Compound & Space group & System & Theory & Atomic volume [Å³/atom] \\
\hline
HfZrTiRuN4 & P2/m & - & PET-OMAD-S (machine-learned potential) & 10.4 \\
2H-SiGe & - & at 2 GPa & Tersoff (force field) & 20.8 \\